Simulation summary

| Compound | Space group | Functional | Result |
|---|---|---|---|
| K2HgCdF6 | P2_1/c, #14 | r2SCAN meta-GGA | DOS effective mass md* of the conduction band 0.53 m_e; 300 K effective density of conduction-band states NC 9.7e+18 per cm³; CB1–CB2 separation 1.57 eV; hole effective mass 1.3 m_e; valence band DOS mass 6.4 m_e; effective DOS Nv (T = 300 K) 4.1e+20 per cm³ |
| AcOsH5 | Cmcm, #63 | r2SCAN meta-GGA | DOS effective mass md* of the conduction band 3.2 m_e; 300 K effective density of conduction-band states NC 1.5e+20 per cm³; CB1–CB2 separation 1.01 eV; hole effective mass 2.0 m_e; valence band DOS mass 8.2 m_e; effective DOS Nv (T = 300 K) 5.9e+20 per cm³ |
| PrNHCl | P63mc | r2SCAN meta-GGA | DOS effective mass md* of the conduction band 2.2 m_e; 300 K effective density of conduction-band states NC 8.2e+19 per cm³; CB1–CB2 separation 0.00 eV; hole effective mass 3.2 m_e; valence band DOS mass 8.0 m_e; effective DOS Nv (T = 300 K) 5.6e+20 per cm³ |
| Li3Sc3SiS8 | R-3m, #166 | r2SCAN meta-GGA | DOS effective mass md* of the conduction band 0.55 m_e; 300 K effective density of conduction-band states NC 1e+19 per cm³; CB1–CB2 separation 1.07 eV; hole effective mass 0.70 m_e; valence band DOS mass 2.2 m_e; effective DOS Nv (T = 300 K) 8.4e+19 per cm³ |
| Na2CoSe2 | Ibam, #72 | r2SCAN meta-GGA | DOS effective mass md* of the conduction band 19 m_e; 300 K effective density of conduction-band states NC 2.1e+21 per cm³; CB1–CB2 separation within the CBM spin channel 0.00 eV; hole effective mass 1.8 m_e; valence band DOS mass 4.1 m_e; effective DOS Nv (T = 300 K) 2.1e+20 per cm³ |
| RbSmP4O12 | C2/c, #15 | r2SCAN meta-GGA | DOS effective mass md* of the conduction band 0.52 m_e; 300 K effective density of conduction-band states NC 9.3e+18 per cm³; CB1–CB2 separation 0.48 eV; hole effective mass 12 m_e; valence band DOS mass 14 m_e; effective DOS Nv (T = 300 K) 1.3e+21 per cm³ |
| Ac5As2O10Cl | C2/m | r2SCAN meta-GGA | DOS effective mass md* of the conduction band 0.78 m_e; 300 K effective density of conduction-band states NC 1.7e+19 per cm³; CB1–CB2 separation 0.40 eV; hole effective mass 5.8 m_e; valence band DOS mass 11 m_e; effective DOS Nv (T = 300 K) 9.4e+20 per cm³ |
| LiCrGe2O6 | C2/c, #15 | r²SCAN+U | DOS effective mass md* of the conduction band 2.4 m_e; 300 K effective density of conduction-band states NC 9.1e+19 per cm³; CB1–CB2 separation within the CBM spin channel 0.00 eV; energy separation to the opposite-spin conduction band minimum 0.42 eV; hole effective mass 7.7 m_e; valence band DOS mass 6.8 m_e |
| V2O2F3 | P-1, #2 | r²SCAN+U | DOS effective mass md* of the conduction band 6.6 m_e; 300 K effective density of conduction-band states NC 4.2e+20 per cm³; CB1–CB2 separation within the CBM spin channel 0.00 eV; energy separation to the opposite-spin conduction band minimum 1.15 eV; hole effective mass 4.0 m_e; valence band DOS mass 2.8 m_e |
| La2V2N5 | P1, #1 | r2SCAN meta-GGA | DOS effective mass md* of the conduction band 3.6 m_e; 300 K effective density of conduction-band states NC 1.7e+20 per cm³; CB1–CB2 separation within the CBM spin channel 0.01 eV; hole effective mass 9.8 m_e; valence band DOS mass 9.1 m_e; effective DOS Nv (T = 300 K) 6.9e+20 per cm³ |
| CaAuO2 | C2/m, #12 | r2SCAN meta-GGA | DOS effective mass md* of the conduction band 0.90 m_e; 300 K effective density of conduction-band states NC 2.1e+19 per cm³; CB1–CB2 separation 2.44 eV; hole effective mass 0.69 m_e; valence band DOS mass 2.4 m_e; effective DOS Nv (T = 300 K) 9.1e+19 per cm³ |
| chondrodite (Mg5Si2O8F2) | - | r2SCAN meta-GGA | DOS effective mass md* of the conduction band 0.45 m_e; 300 K effective density of conduction-band states NC 7.5e+18 per cm³; CB1–CB2 separation 1.73 eV; hole effective mass 4.5 m_e; valence band DOS mass 5.9 m_e; effective DOS Nv (T = 300 K) 3.6e+20 per cm³ |
| Tl4Sb2S5 | Cm, #8 | r²SCAN+rVV10 | DOS effective mass md* of the conduction band 0.72 m_e; 300 K effective density of conduction-band states NC 1.5e+19 per cm³; CB1–CB2 separation 0.59 eV; hole effective mass 0.80 m_e; valence band DOS mass 1.2 m_e; effective DOS Nv (T = 300 K) 3.4e+19 per cm³ |
| LiMnTiF6 | P321, #150 | r²SCAN+U | DOS effective mass md* of the conduction band 20 m_e; 300 K effective density of conduction-band states NC 2.3e+21 per cm³; CB1–CB2 separation within the CBM spin channel 0.00 eV; energy separation to the opposite-spin conduction band minimum 0.66 eV; valence band DOS mass 26 m_e; effective DOS Nv (T = 300 K) 3.2e+21 per cm³ |
| TlNiAlF6 | P312, #149 | r²SCAN+U | DOS effective mass md* of the conduction band 6.5 m_e; 300 K effective density of conduction-band states NC 4.1e+20 per cm³; CB1–CB2 separation within the CBM spin channel 0.02 eV; energy separation to the opposite-spin conduction band minimum 0.58 eV; hole effective mass 1.6 m_e; valence band DOS mass 1.6 m_e |
| Na2TlNpS4 | P2/m, #10 | r2SCAN meta-GGA | DOS effective mass md* of the conduction band 3.5 m_e; 300 K effective density of conduction-band states NC 1.7e+20 per cm³; CB1–CB2 separation within the CBM spin channel 0.03 eV; hole effective mass 1.1 m_e; valence band DOS mass 1.5 m_e; effective DOS Nv (T = 300 K) 4.5e+19 per cm³ |
| C4H16CaCl2N8O4 | P2_1/c, #14 | r²SCAN+rVV10 | DOS effective mass md* of the conduction band 0.99 m_e; 300 K effective density of conduction-band states NC 2.5e+19 per cm³; CB1–CB2 separation 0.13 eV; hole effective mass 7.0 m_e; valence band DOS mass 7.8 m_e; effective DOS Nv (T = 300 K) 5.5e+20 per cm³ |
| FrNdZnSe3 | Cmcm, #63 | r²SCAN+rVV10 | DOS effective mass md* of the conduction band 0.46 m_e; 300 K effective density of conduction-band states NC 7.9e+18 per cm³; CB1–CB2 separation 0.38 eV; hole effective mass 0.77 m_e; valence band DOS mass 1.4 m_e; effective DOS Nv (T = 300 K) 4.2e+19 per cm³ |
| SrNbO2N | Ima2 | r2SCAN meta-GGA | DOS effective mass md* of the conduction band 0.81 m_e; 300 K effective density of conduction-band states NC 1.8e+19 per cm³; CB1–CB2 separation 0.22 eV; hole effective mass 0.55 m_e; valence band DOS mass 2.1 m_e; effective DOS Nv (T = 300 K) 7.7e+19 per cm³ |
| Ge2SeI2 | R-3m, #166 | r²SCAN+rVV10 | DOS effective mass md* of the conduction band 0.31 m_e; 300 K effective density of conduction-band states NC 4.3e+18 per cm³; CB1–CB2 separation 0.23 eV; hole effective mass 0.32 m_e; valence band DOS mass 0.33 m_e; effective DOS Nv (T = 300 K) 4.7e+18 per cm³ |
| LiMnInCl6 | P4_2nm, #102 | r²SCAN+U | DOS effective mass md* of the conduction band 0.73 m_e; 300 K effective density of conduction-band states NC 1.6e+19 per cm³; CB1–CB2 separation within the CBM spin channel 0.11 eV; hole effective mass 16 m_e; valence band DOS mass 14 m_e; effective DOS Nv (T = 300 K) 1.3e+21 per cm³ |
| La2YAgS5 | Cmc2_1, #36 | r2SCAN meta-GGA | DOS effective mass md* of the conduction band 0.87 m_e; 300 K effective density of conduction-band states NC 2e+19 per cm³; CB1–CB2 separation 0.56 eV; hole effective mass 0.72 m_e; valence band DOS mass 0.92 m_e; effective DOS Nv (T = 300 K) 2.2e+19 per cm³ |
| Gd2Ge2O7 | P4_12_12, #92 | r2SCAN meta-GGA | DOS effective mass md* of the conduction band 0.49 m_e; 300 K effective density of conduction-band states NC 8.5e+18 per cm³; CB1–CB2 separation within the CBM spin channel 0.58 eV; hole effective mass 8.2 m_e; valence band DOS mass 10 m_e; effective DOS Nv (T = 300 K) 8.5e+20 per cm³ |
| SrCu(TeO3)2 | C2/c, #15 | r2SCAN meta-GGA | DOS effective mass md* of the conduction band 23 m_e; 300 K effective density of conduction-band states NC 2.7e+21 per cm³; CB1–CB2 separation within the CBM spin channel 0.00 eV; valence band DOS mass 16 m_e; effective DOS Nv (T = 300 K) 1.6e+21 per cm³; energy separation to the next valence band of the same spin 0.00 eV |